Calculated properties

ErAl3(BO3)4 [R32] by DFT-r2SCAN => elastic constant (C11) 427 GPa, elastic constant (C12) 213 GPa, elastic constant (C13) 99.0 GPa, elastic constant (C33) 283 GPa, elastic constant (C44) 76.1 GPa, elastic constant (C14) 26.1 GPa
rhombohedral Ni3VSb2P6O24 [No. 146] by r2SCAN+U => energy above hull 122 meV/atom, density 3.78 g/cm³, formation energy with spin-orbit coupling -2.041 eV/atom
orthorhombic SrBa2F6 [No. 71], positive charge carriers (holes) by HSE06 + SOC (remark: The holes are so heavy that they may hop rather than move in bands, which the calculation assumes) => highest power factor over relaxation time (300 K) 12 ×10¹⁰ W/(m K² s), highest power factor over relaxation time (600 K) 10 ×10¹⁰ W/(m K² s), highest power factor over relaxation time (900 K) 9.8 ×10¹⁰ W/(m K² s)
CsLiY2O4 [Cmcm] by DFT-r2SCAN => electron effective mass 0.68 electron masses
antiperovskite Sr3SnO [Pm-3m] by DFT-r2SCAN => volume 27.3 Å³ per atom
NbIr3 [Pm-3m] by LAK => density of states within about 0.4 eV of the Fermi level 0.364 states/eV per atom
orthorhombic Ga2Sc [No. 74] by DFT-r2SCAN => rms displacement along one axis at 298 K (Sc) 0.081 Å, rms displacement along one axis at 298 K (Ga) 0.090 Å
trigonal SnZn8Mg3 [No. 156] by DFT-r2SCAN => field gradient Vzz (Sn) 0.65 ×10²¹ V/m², field gradient's asymmetry (Sn) 0.00
TiWCo4Ag2 [P-4m2] by DFT (LDA) => formation energy 0.14 eV per atom
anorpiment (As2S3) [P-1], As vacancy, site 2i at 0.06 0.14 0.33 by r2SCAN+rVV10 with HSE06 band edges => transition level above valence band (+1/0) 0.85 eV, transition level below conduction band (+1/0) 1.79 eV, transition level above valence band (0/-1) 0.95 eV, transition level below conduction band (0/-1) 1.69 eV, transition level above valence band (-1/-3) 2.22 eV, transition level below conduction band (-1/-3) 0.42 eV
tetragonal K5Te3 [No. 87] by a photodiode's simulation (drift-diffusion, with HSE06's gap and carriers and r2SCAN+rVV10's spectrum) => photodiode bandwidth 0.04 GHz, bandwidth-efficiency product 0.02 GHz, saturation current density 5.0 A/cm², quantum efficiency at 850 nm 39 %
orthorhombic bismuth(III) selenide [No. 62], native Bi interstitial (Bi_i) by r2SCAN+rVV10 with HSE06 band edges => transition level above valence band (+3/+1) 0.97 eV, transition level below conduction band (+3/+1) 0.56 eV
V3Cr3Ga2 [R32] by DFT-r2SCAN => quadrupole coupling size (Cr) 4.74 MHz, highest NQR line (Cr) 2.56 MHz, field gradient Vzz (Ga) 1.40 ×10²¹ V/m², field gradient's asymmetry (Ga) 0.00, quadrupole coupling size (Ga) 5.79 MHz, highest NQR line (Ga) 2.89 MHz
amorphous Hf0.51Zr0.29Lu0.12Si0.08O1.203N0.491 by r2SCAN+rVV10 (remark: a learned potential made the glass) => electronic dielectric constant 5.14, static dielectric constant 23.3
monoclinic Zn3Te2Se [No. 9] by r2SCAN and r2SCAN+rVV10 => electronic permittivity 7.43, ionic permittivity 2.72, refractive index 2.73, birefringence 0.006, reflectance below the gap 0.215, electronic polarisability 25.5 Å³ per formula unit
orthorhombic In2Bi3Se7I [No. 62] by DFT-HSE06 => calculated least direct gap 1.84 eV
orthorhombic CuLa3Ge3 [No. 44], -3% biaxial strain in the (001) plane by DFT-PBEsol (remark: without LO-TO splitting) => highest zone-center phonon 255 cm⁻¹
trigonal Zn2RbCsSbP [No. 156], 1 + 1 superlattice by DFT-r2SCAN => formation energy -0.46 eV per atom
orthorhombic AgTaO7Se2 [No. 63], positive charge carriers (holes) by r2SCAN + SOC (remark: The holes are so heavy that they may hop rather than move in bands, which the calculation assumes) => Seebeck coefficient at 900 K (doping 1e+18 per cm³) 798 μV/K, Seebeck coefficient at 900 K (doping 1e+19 per cm³) 600 μV/K, Seebeck coefficient at 900 K (doping 1e+20 per cm³) 401 μV/K, Seebeck coefficient at 900 K (doping 1e+21 per cm³) 198 μV/K
Zr4As3 [I-43d] by r2SCAN+rVV10 => bulk modulus 139 GPa
monoclinic C20H8S2 [No. 14] by rVV10 (remark: doubtful) => electron effective mass 9.18 electron masses
hexagonal Ti2GaC(0001)/orthorhombic BiVO4(010) by r2SCAN+rVV10 => shortest distance across 2.00 Å, interface dipole -0.117 eV
orthorhombic Bi3Sn2La [No. 26] by r2SCAN+rVV10 => mean Bader charge (La) 1.41 e, mean Bader charge (Sn) 0.09 e, mean Bader charge (Bi) -0.53 e
VSe2 (2L) by r2SCAN+rVV10 (remark: this method failed a lab check: work of separation) => work of separation 0.352 J/m²
Cu3GaAl2Se6 [C2], Si on Al's site, site 2a at 0 0.5 0 by r2SCAN with HSE06 band edges (remark: further charges may be stable) => zero phonon line (hole capture at charge -1) 1.66 eV, relaxation energy (hole capture at charge -1) 0.61 eV, emission peak if radiative (hole capture at charge -1) 1.05 eV, emission width at 300 K (hole capture at charge -1) 0.42 eV
TiIrBi [F-43m], at 2 GPa by DFT-r2SCAN => lowest optical phonon at the zone centre (negative if imaginary) 167.4 cm⁻¹
tetragonal PdLa2BaO5 [No. 127], positive charge carriers (holes) by r2SCAN + SOC => highest power factor over relaxation time (300 K) 13 ×10¹⁰ W/(m K² s), highest power factor over relaxation time (600 K) 19 ×10¹⁰ W/(m K² s), highest power factor over relaxation time (900 K) 19 ×10¹⁰ W/(m K² s)
Gd2SiBr2 [P-3m1] by r2SCAN+rVV10 => calculated least direct gap 0.19 eV
CsSrFe3O6 [P21] by DFT-HSE06 => formation energy -1.99 eV per atom
tetragonal CuIr3 [No. 123] by BEEF-vdW => lowest optical phonon at the zone centre (negative if imaginary) 102.3 cm⁻¹
orthorhombic Cu5Mg3 [No. 65] by DFT-r2SCAN => mean Bader charge (Mg) 1.56 e, mean Bader charge (Cu) -0.93 e
orthorhombic PdY2Si3 [No. 44] by DFT-r2SCAN => nearest neighbours (Si–Si) 2.32 Å, nearest neighbours (Pd–Si) 2.34 Å, nearest neighbours (Y–Si) 3.05 Å